Computed values

| formula | space group | functional | remark | result |
|---|---|---|---|---|
| TlSe-type GaInSe2 | - | PET-OMat-S (machine-learned potential) | - | cell volume 428.9 Å³; number of formula units Z 4; volume per atom 26.81 Å³ |
| C14 YOs2 | P63/mmc | GGA-PBEsol | - | cell volume (12 atoms) 210.5 Å³; volume per atom 17.54 Å³ |
| RbHg2AsSe | I-4m2 | GGA-PBEsol | doubtful | cell volume 336.2 Å³; number of atoms in the cell 10; volume per atom 33.62 Å³ |
| C15 Co2Y | - | MACE-MPA-0 (machine-learned potential) | - | cell volume (24 atoms) 369.8 Å³ |
| Ag2MgSiSSe3 | Cm | GGA-PBEsol | - | cell volume 378.1 Å³; number of formula units Z 2 |
| Ag2In2TeSe3 | C2 | HSE | - | cell volume (16 atoms) 475.0 Å³ |
| MgNi2H3 | I4/mmm | r²SCAN | - | cell volume (12 atoms) 92.76 Å³ |
| Pd6RuMn2 | Fmmm | SevenNet-0 (machine-learned potential) | - | cell volume (36 atoms) 511.2 Å³ |
| Mn2Ag5Sb | I4mm | r²SCAN | - | cell volume 288.7 Å³; number of atoms in the cell 16; volume per atom 18.04 Å³ |
| Zr2VMo | R-3m | HSE | - | cell volume (hexagonal axes, 12 atoms) 225.2 Å³ |
| Na2CaPbCl6 | R3 | PET-OMat-S (machine-learned potential) | - | cell volume (hexagonal axes, 30 atoms) 854.6 Å³; volume per atom 28.49 Å³ |
| wurtz-stannite CdCu2SiS4 | - | vdW-DF2 | - | cell volume (Z = 2) 341.4 Å³; volume per atom 21.34 Å³ |
| RbBrF | I4/mmm | SevenNet-l3i5 (machine-learned potential) | - | cell volume (12 atoms) 342.8 Å³; volume per atom 28.56 Å³ |
| InBNAs | P-6m2 | PBE+D4 | - | cell volume (4 atoms) 71.68 Å³ |
| KBe4Sb3 | P4/mmm | MS0 | - | cell volume 176.7 Å³; number of atoms in the cell 8 |
| In2MgGeN4 | I-42m | r2SCAN+D3(BJ)-ATM | - | cell volume (16 atoms) 216.0 Å³ |
| Ca2BaP2 | P-3m1 | r²SCAN | - | cell volume 154.5 Å³; number of formula units Z 1 |
| InZnSc | P63mc | r²SCAN | - | cell volume 120.5 Å³; number of atoms in the cell 6; volume per atom 20.08 Å³ |
| NbZrSe2Te2 | P-3m1 | rev-vdW-DF2 | - | cell volume (Z = 1) 151.4 Å³ |
| CaCr4P4O16 | P1 | r2SCAN+U | - | cell volume (25 atoms) 306.5 Å³ |
| ferric chloride (FeCl3) | R-3c | r2SCANh | - | cell volume (hexagonal axes) 515.5 Å³; number of formula units Z 6 |
| BaCuAs | P-6m2 | r²SCAN | - | cell volume 75.05 Å³; number of formula units Z 1 |
| AgPd3Fe | Cmcm | GGA-PBEsol | - | cell volume 289.7 Å³; number of atoms in the cell 20 |
| CaBaTe2 | P4/mmm | GGA-PBEsol | - | cell volume 148.3 Å³; number of formula units Z 1; volume per atom 37.08 Å³ |
| molybdenum monocarbide (MoC) | F-43m | GGA-PBEsol | - | cell volume (Z = 4) 100.4 Å³; volume per atom 12.54 Å³ |
| ZnKP | P63/mmc | r²SCAN | - | cell volume (6 atoms) 144.9 Å³; volume per atom 24.15 Å³ |
| Ca2FeMoO6 | P21/c | r2SCAN+U | - | cell volume 230.4 Å³; number of atoms in the cell 20 |
| Ru2Si | Fm-3m | r²SCAN | - | cell volume 174.5 Å³; number of atoms in the cell 12 |
| PtNiFe | Cm | r²SCAN | - | cell volume (Z = 4) 154.1 Å³; volume per atom 12.84 Å³ |
| VZr2HfN4 | C2/m | GGA-PBEsol | - | cell volume 175.5 Å³; number of atoms in the cell 16 |
| In4AuSr5 | P4/mmm | r²SCAN | - | cell volume (Z = 1) 321.8 Å³; volume per atom 32.18 Å³ |
| AlGa7Se8 | P3m1 | rVV10 | - | cell volume 410.9 Å³; number of atoms in the cell 16 |